Calculated properties

* Te4O9 [R-3], Al incorporated on the Te sublattice (Al_Te) (6-fold site), 1 in 8: SOGGA11 M_tot per cell 1 μ_B, largest single-site spin moment (m_max) 0.164 μ_B
* stibnite Sb2S3 [Pnma], Pd substituting for Sb (3-fold site), 1 in 16: r²SCAN (remark: doubtful: the moment doesn't fit the electron count, so bands are partly filled on this k-mesh) M_tot per cell 0.810 μ_B, largest single-site spin moment (m_max) 0.088 μ_B
* Mg2SrH6 [P4/mmm], Sb incorporated on the Mg sublattice (Sb_Mg), 1 in 8: r²SCAN M_tot per cell 1 μ_B
* CrRb2F5 [P4/mmm], neutral vacancy on the Cr sublattice (V_Cr), 32-atom cell: GGA-PBEsol (remark: doubtful: the moment doesn't fit the electron count, so bands are partly filled on this k-mesh) M_tot per cell 1.712 μ_B, largest single-site spin moment (m_max) 1.796 μ_B
* MgSrC2O6 [R-3], Ga incorporated on the C sublattice (Ga_C), 1 in 8: r²SCAN M_tot per cell 1 μ_B, largest single-site spin moment (m_max) 0.168 μ_B
* Zn2Cd3SSe4 [Cm], neutral vacancy on the Zn sublattice (V_Zn) (site 1 of 2), 30-atom cell: GGA-PBEsol (remark: doubtful: the moment doesn't fit the electron count, so bands are partly filled on this k-mesh) M_tot per cell 0.532 μ_B, largest single-site spin moment (m_max) 0.072 μ_B
* Hg2ZnSTe2 [P3m1], Cu substituting for Hg (next to 4 Te), 1 in 8: r²SCAN (remark: doubtful: the moment doesn't fit the electron count, so bands are partly filled on this k-mesh) M_tot per cell 0.667 μ_B, largest single-site spin moment (m_max) 0.107 μ_B
* orthorhombic silicon disulfide [Ibam], Ir incorporated on the Si sublattice (Ir_Si), 1 in 16: rVV10 M_tot per cell 1 μ_B, largest single-site spin moment (m_max) 0.398 μ_B